Crystal; Symmetry; Method; Remark; Magnetization M [μB/atom]; experimental value
La2MnSb4; P-4m2; r²SCAN+rVV10; -; 0.6; -
CsMnNa2O4; I-42m; r²SCAN+U; -; 0.0; -
C40H28CuN2O6; P-1; r²SCAN+rVV10; -; 0.0; -
Se2Ta; P-6m2; r²SCAN+rVV10; -; 0.3; -
Ba3V2O7; I4/mmm; r²SCAN+U; -; 0.0; -
Al10Cr; Fd-3m; r2SCAN; -; 0.1; -
I3Pu; Cmcm; r²SCAN+rVV10; -; 1.2; -
Y4TeSe3; P63/mmc; r²SCAN+rVV10; -; 0.0; -
Hf15RuO32; P1; r2SCAN; the magnetic order is undecided; 0.0; -
AmMoO8P2; C2/m; r²SCAN+U; -; 0.0; -
YbP5O14; C2/c; r2SCAN; -; 0.1; -
Ni2Pt5V; Pbam; r2SCAN; -; 0.1; -
HfZrCo2Ir2Zn2; P-4m2; r2SCAN; -; 0.0; -
BaCo4O5; I-4; r2SCAN; -; 0.0; -
O7P2V; P-1; r²SCAN+U; -; 0.0; -
Br6MnRbV; P312; vdW-DF-cx; -; 0.8; -
ordered Mg0.75Hg0.25O; Pmn21; r2SCAN; -; 0.0; -
Bi6IrO12; R3; r2SCAN; -; 0.0; -
awaruite (FeNi3); -; r2SCAN; -; 1.3; saturation moment per atom = 1.2 μB (Cu3Au type, 0 K, ordered state)
MnO8P2Rb; P-1; r²SCAN+U; -; 0.2; -
Cl6RbU; R-3; r²SCAN+rVV10; the magnetic order is undecided; 0.1; -
Fe4Ni2Pd; P-1; r2SCAN; -; 1.9; -
GeN4Si2; Fd-3m; r2SCAN; -; 0.0; -
GeO6Sc2Zn; P21/m; r²SCAN+U; -; 0.0; -